Calculated properties

BaCa2I6 [P-31m]; DFT (r2SCAN); total magnetic moment 0.00 μB/formula unit
Cs2Pd2CoS4 [Fmmm]; N12 (remark: other calculations of this phase find no net moment); net moment 1.00 μB/formula unit
SnF3 [Fm-3m]; DFT (r2SCAN); total spin moment per formula unit 0.00 μB
YFe2Al2 [I4/mmm]; mBEEF (remark: other calculations of this phase find no net moment); net magnetisation 3.60 μB per formula unit
Mn4GeSi3 [R3]; DFT (r2SCAN); net moment per formula unit 8.2 μB
CaIn2O4 [Fd-3m]; hybrid DFT (HSE06); net magnetisation per formula unit 0.00 μB
Na3Br [P4/nmm]; r²SCAN+rVV10; magnetic moment 0.00 μB per formula unit
BaCoF5 [C2/m]; r²SCAN+U; net magnetisation 0.00 μB per formula unit
ScVO3 [Pnma]; r²SCANh; net magnetic moment 0.00 μB/formula unit
Ti5Co8Cu2In5 [I4/m]; DFT (r2SCAN) (remark: the magnetic order is undecided); magnetic moment per formula unit 0.00 μB
YInTe3 [Cm]; r²SCAN+rVV10; total magnetic moment 0.00 μB/formula unit
RbMnP [P4/nmm]; r²SCAN+rVV10; total spin moment 0.00 μB per formula unit
Pd2Ag3 [R-3m]; DFT (r2SCAN); magnetic moment per formula unit 0.00 μB
NaAgBeSiS4 [C222_1]; DFT (r2SCAN); net moment 0.00 μB/formula unit
K4Cu3NiS5 [Pm]; DFT (r2SCAN) (remark: the magnetic order is undecided); total spin moment per formula unit 1.00 μB
TeClF5 [P21]; r²SCAN+D4; net magnetisation 0.00 μB per formula unit
NaFeTi2F11 [C2/m]; DFT (r2SCAN) (remark: another spin order may be lower); total spin moment per formula unit 4.00 μB
SrRuO3 [Imma]; vdW-DF-cx; total spin moment 1.83 μB per formula unit
VTe2 [P-6m2]; DFT (LDA) (remark: other calculations of this phase find no net moment); net magnetisation 0.82 μB per formula unit
KTlS2 [I4/mcm]; hybrid DFT (HSE06); net magnetisation per formula unit 0.00 μB
Mg2IrCu [Fm-3m]; DFT (r2SCAN); magnetic moment per formula unit 0.00 μB
MnCo3Ni3 [P6_3/m]; hybrid DFT (HSE06) (remark: another spin order may be lower); net moment 11.60 μB/formula unit
Ni3ZnTa2O9 [P3c1]; PBE+U; net magnetic moment 0.00 μB per formula unit
CsCl3 [P6_3/mmc]; HSE06+D3; total spin moment per formula unit 0.00 μB
BaLu11Ir12 [P4/mmm]; DFT (r2SCAN); magnetic moment per formula unit 0.00 μB
YSiS3 [R-3]; DFT (r2SCAN); total magnetic moment 0.00 μB/formula unit
ThNBr [P4/nmm]; r²SCAN+D4; magnetic moment 0.00 μB per formula unit
TiV2NbO8 [C2/m]; DFT-PBE (remark: another spin order may be lower); net moment 3.00 μB/formula unit
Pt2AlTaO8 [Imm2]; DFT (r2SCAN); magnetic moment 0.00 μB/formula unit
BiOS [I4/mmm]; r²SCAN+rVV10; total spin moment per formula unit 0.00 μB
LaCoO3 [C2/c]; hybrid DFT (HSE06); magnetic moment per formula unit 2.0 μB
CaRh2P2 [I4/mmm]; revTPSS; net moment per formula unit 0.00 μB